r2SCAN run on Tb3Al (space group Pm-3m) finished: DOS at the Fermi level = 0.96 per eV per atom, bare Sommerfeld coefficient = 9.08 mJ/(mol K²), ρ = 7.77 g/cm^3, net magnetic moment excluding 4f moments = 0.72 μB per formula unit
r2SCAN run on glassy Ta2W2Si (remark: a learned potential made the glass) finished: DOS at the Fermi level = 0.57 per eV per atom, unrenormalized Sommerfeld coefficient γ = 1.6 ×10⁻⁴ k_B/K per atom
r2SCAN run on glassy molybdenum-silicon-boron (62 at.% Mo, 10 at.% Si and 28 at.% B) (remark: a learned potential made the glass) finished: DOS at the Fermi level = 0.51 per eV per atom, unrenormalized Sommerfeld coefficient γ = 1.4 ×10⁻⁴ k_B/K per atom
r2SCAN run on W7N3 glass (remark: a learned potential made the glass) finished: DOS at the Fermi level = 0.46 per eV per atom, unrenormalized Sommerfeld coefficient γ = 1.3 ×10⁻⁴ k_B/K per atom